Calculated properties

Compound, Space group, Case, Functional, Remark, Result, experiment
Cs2AgRhCl6, Fm-3m, -, DFT (r2SCAN), -, lowest zone-centre optic mode frequency (negative when imaginary) 55.51 cm^-1; birefringence (n_e − n_o) 0.000, -
ZnRh2In, Fm-3m, on the lattice of LiRh2In, hybrid DFT (HSE06), -, lowest zone-centre optic mode frequency (negative when imaginary) 185.0 cm^-1, -
MgCd4ZnSe6, P3m1, -, PET-MAD-S 1.6 (machine-learned potential), -, lowest zone-centre optic mode frequency (negative when imaginary) 24.20 cm^-1; mean phonon thermal conductivity κ_ph at a temperature of 300 K 4.732 W/mK; in-plane (⊥ c) lattice thermal conductivity at 300 K 4.922 W/mK; phonon thermal conductivity along the c-axis at 300 K 4.351 W/mK; average κ_L at 300 K (isotopically pure) 4.853 W/mK, -
MgSn2O5, Cmcm, -, DFT-PBEsol, -, "lowest zone-centre optic mode frequency (negative when imaginary) 86.75 cm^-1; average high-frequency dielectric constant 3.901; n_avg (long-wavelength limit, mean over directions) 1.975", -
wurtzite aluminum antimonide, -, -, DFT-PBEsol, -, lowest zone-centre optic mode frequency (negative when imaginary) 44.20 cm^-1; mean phonon thermal conductivity κ_ph at a temperature of 300 K 32.31 W/mK; in-plane (⊥ c) lattice thermal conductivity at 300 K 32.16 W/mK; phonon thermal conductivity along the c-axis at 300 K 32.62 W/mK; average κ_L at 300 K (isotopically pure) 32.94 W/mK, "AlSb (F-43m): thermal conductivity = 60 W/(m K) (298 K, undoped); AlSb (cubic, F-43m): thermal conductivity = 0.57 W/(cm K), or 57 W/(m K) (300 K); AlSb (zincblende, F-43m): thermal conductivity = 0.56 W/(cm K) (polycrystal, 300 K, large grain)"
TiCoSi, P4/nmm, at 10 GPa, hybrid DFT (HSE06), -, lowest zone-centre optic mode frequency (negative when imaginary) 188.5 cm^-1, -
Rb4I3BrF4, Amm2, -, DFT-PBEsol, -, "lowest zone-centre optic mode frequency (negative when imaginary) 34.69 cm^-1; average high-frequency dielectric constant 3.054; n_avg (long-wavelength limit, mean over directions) 1.748", -
HfTiAs, P-62m, -, PET-OMAD-S (machine-learned potential), -, lowest zone-centre optic mode frequency (negative when imaginary) 90.10 cm^-1, -
potassium tetrabromopalladate, I4/mmm, -, DFT-PBEsol, -, "lowest zone-centre optic mode frequency (negative when imaginary) 38.78 cm^-1; average high-frequency dielectric constant 3.243; n_avg (long-wavelength limit, mean over directions) 1.801", -
TaW2MoN4, Pmm2, -, PET-MAD-S 1.6 (machine-learned potential), -, lowest zone-centre optic mode frequency (negative when imaginary) 87.95 cm^-1, -
BaPdZn2, R-3m, +3.6% biaxial strain in the (0001) plane, hybrid DFT (HSE06), -, lowest zone-centre optic mode frequency (negative when imaginary) 46.10 cm^-1, -
MoZn2Ga, P4/mmm, -, PET-OMat-S (machine-learned potential), -, lowest zone-centre optic mode frequency (negative when imaginary) 130.2 cm^-1, -
A15 Ti3Ir, Pm-3n, +2.4% biaxial strain in the (001) plane, DFT (r2SCAN), -, lowest zone-centre optic mode frequency (negative when imaginary) 103.6 cm^-1, -
BaTiNb2O8, C2/m, -, SevenNet-l3i5+D3(BJ) (machine-learned potential), -, lowest zone-centre optic mode frequency (negative when imaginary) 19.28 cm^-1, -
B3AlNSb3, R3m, -, DFT (r2SCAN), -, lowest zone-centre optic mode frequency (negative when imaginary) -367.5 cm^-1, -
Cu4Fe2SiGeS8, Pm, -, DFT-PBEsol, -, lowest zone-centre optic mode frequency (negative when imaginary) 62.46 cm^-1, -
CoZn2, P-3m1, -, DFT-PBEsol, -, lowest zone-centre optic mode frequency (negative when imaginary) 94.33 cm^-1, -
tetragonal magnesium fluoride, -, "-3% biaxial strain in the (001) plane, other dimensions held", DFT-PBEsol, -, lowest zone-centre optic mode frequency (negative when imaginary) 32.35 cm^-1, -
Cs4AuCuAs2, C2/m, -1.5% uniaxial strain along [100], DFT-PBEsol, -, lowest zone-centre optic mode frequency (negative when imaginary) 35.22 cm^-1, -
Pb4GeSn3, Cmm2, -, PET-MAD-S 1.6 (machine-learned potential), -, lowest zone-centre optic mode frequency (negative when imaginary) 20.01 cm^-1, -
Li6YLuAs4, C2/m, +1% biaxial strain in the (100) plane, DFT (r2SCAN), -, lowest zone-centre optic mode frequency (negative when imaginary) 81.86 cm^-1, -
Sn3Pb5O12, P1, +1% biaxial strain in the (001) plane, DFT-PBEsol, -, lowest zone-centre optic mode frequency (negative when imaginary) 40.79 cm^-1, -
RbK5P2, P3m1, -1.5% biaxial strain in the (0001) plane, hybrid DFT (HSE06), -, lowest zone-centre optic mode frequency (negative when imaginary) 53.64 cm^-1, -
BaYbB2O6, R-3, -, DFT-PBEsol, "doubtful: differences from other cells or methods may come from unequal k-meshes, smearings or other settings", lowest zone-centre optic mode frequency (negative when imaginary) 63.92 cm^-1, -
Sn5GeSi3C3, Cm, +2% biaxial strain in the (010) plane, DFT-PBEsol, -, lowest zone-centre optic mode frequency (negative when imaginary) 69.28 cm^-1, -
Ca6AgAuSn4, I4/mmm, -, hybrid DFT (HSE06), -, lowest zone-centre optic mode frequency (negative when imaginary) 29.88 cm^-1, -
β-silver aluminum oxide, -, +4.5% uniaxial strain along [001], DFT (r2SCAN), -, "lowest zone-centre optic mode frequency (negative when imaginary) 51.04 cm^-1; average high-frequency dielectric constant 3.920; n_avg (long-wavelength limit, mean over directions) 1.980", -
NiSnF6, R-3, -3% uniaxial strain along [0001], DFT (r2SCAN), -, lowest zone-centre optic mode frequency (negative when imaginary) 134.6 cm^-1, -
Ga2AsSb, P3m1, -1.2% uniaxial strain along [11-20], DFT-PBEsol, -, lowest zone-centre optic mode frequency (negative when imaginary) 35.95 cm^-1, -
CdHg2S3, Cc, -, PET-OMat-S (machine-learned potential), -, lowest zone-centre optic mode frequency (negative when imaginary) 26.27 cm^-1, -
La3SnO, Pm-3m, -, AM05, -, lowest zone-centre optic mode frequency (negative when imaginary) 98.10 cm^-1, -
Rh2PdZn3, P4/mmm, "+1% biaxial strain in the (100) plane, other dimensions held", DFT-PBEsol, -, lowest zone-centre optic mode frequency (negative when imaginary) 103.1 cm^-1, -